First-principles data

According to the study of a defect (r2SCAN+rVV10, against HSE06's band edges), the point defect Hᵢ in AgCl₆Rb₂Sb (P2₁/c, No. 14) has a defect's formation energy in mid-gap, under the growth that favours it of 1.60 eV and a formation energy of interstitial H⁺ at the valence-band top of 0.79 eV.